First-principles data

Crystal & Symmetry & Theory & Result \\
\hline
PtZnGe & P4/nmm, tetragonal & r2SCAN & field gradient Vzz (Zn) 0.45 ×10²¹ V/m²; field gradient's asymmetry (Zn) 0.00; quadrupole coupling size (Zn) 1.33 MHz; highest NQR line (Zn) 0.399 MHz; field gradient Vzz (Ge) -1.91 ×10²¹ V/m²; field gradient's asymmetry (Ge) 0.00 \\
K$_{3}$GdAt$_{6}$ & C2, monoclinic & r²SCAN+rVV10 & field gradient Vzz (Gd) 1.98 ×10²¹ V/m²; field gradient's asymmetry (Gd) 0.81; quadrupole coupling size (Gd) 60.9 MHz; highest NQR line (Gd) 33.6 MHz \\
Ag2Hf(BO3)2 & C2/m & r2SCAN & field gradient Vzz (Ag) 4.55 ×10²¹ V/m²; field gradient's asymmetry (Ag) 0.38; field gradient Vzz (Hf) -7.04 ×10²¹ V/m²; field gradient's asymmetry (Hf) 0.03; quadrupole coupling size (Hf) 573 MHz; highest NQR line (Hf) 123 MHz \\
Cs$_{3}$Cd$_{2}$PuBr$_{9}$ & P$\bar{3}$m1, trigonal & r²SCAN+U & field gradient Vzz (Cd) 0.44 ×10²¹ V/m²; field gradient's asymmetry (Cd) 0.26 \\
K2NaSbCl6 & P21/c & r²SCAN+rVV10 & field gradient Vzz (K) -0.74 ×10²¹ V/m²; field gradient's asymmetry (K) 0.39; quadrupole coupling size (K) 1.09 MHz; highest NQR line (K) 0.556 MHz; field gradient Vzz (Na) 0.179 ×10²¹ V/m²; field gradient's asymmetry (Na) 0.94 \\
ScTi$_{3}$Pd$_{12}$ & P4/mmm, tetragonal & r2SCAN & field gradient Vzz (Sc) 0.34 ×10²¹ V/m²; field gradient's asymmetry (Sc) 0.00; quadrupole coupling size (Sc) 1.79 MHz; highest NQR line (Sc) 0.383 MHz \\
MgNi7P2 & I4/mmm & r2SCAN & field gradient Vzz (Mg) -0.10 ×10²¹ V/m²; field gradient's asymmetry (Mg) 0.00; quadrupole coupling size (Mg) 0.490 MHz; highest NQR line (Mg) 0.147 MHz; field gradient Vzz (P) 0.89 ×10²¹ V/m²; field gradient's asymmetry (P) 0.00 \\
Ca$_{3}$FeN$_{3}$ & Cmcm, orthorhombic & r2SCAN & field gradient Vzz (Fe) -10.5 ×10²¹ V/m²; field gradient's asymmetry (Fe) 0.28 \\
C$_{8}$H$_{24}$FeGe$_{4}$N$_{2}$S$_{10}$ & I$\bar{4}$, tetragonal & r²SCAN+rVV10 & field gradient Vzz (Fe) 17.5 ×10²¹ V/m²; field gradient's asymmetry (Fe) 0.00; field gradient Vzz (Ge) -5.49 ×10²¹ V/m²; field gradient's asymmetry (Ge) 0.25; quadrupole coupling size (Ge) 26.0 MHz; highest NQR line (Ge) 4.32 MHz \\
TmSCl & Pmmn, orthorhombic & r²SCAN+rVV10 & field gradient Vzz (S) 0.96 ×10²¹ V/m²; field gradient's asymmetry (S) 0.76; quadrupole coupling size (S) 1.61 MHz; highest NQR line (S) 0.878 MHz; field gradient Vzz (Cl) -3.90 ×10²¹ V/m²; field gradient's asymmetry (Cl) 0.63 \\
Y$_{6}$GaSn$_{2}$ & P$\bar{6}$2m, hexagonal & r2SCAN & field gradient Vzz (Ga) -6.57 ×10²¹ V/m²; field gradient's asymmetry (Ga) 0.00; quadrupole coupling size (Ga) 27.1 MHz; highest NQR line (Ga) 13.6 MHz; field gradient Vzz (Sn) 5.47 ×10²¹ V/m²; field gradient's asymmetry (Sn) 0.00 \\
ThSe$_{2}$Cl$_{2}$ & C2/m, monoclinic & r²SCAN+rVV10 & field gradient Vzz (Th) -8.70 ×10²¹ V/m²; field gradient's asymmetry (Th) 0.10; quadrupole coupling size (Th) 654 MHz; highest NQR line (Th) 196 MHz; field gradient Vzz (Cl) 4.06 ×10²¹ V/m²; field gradient's asymmetry (Cl) 1 \\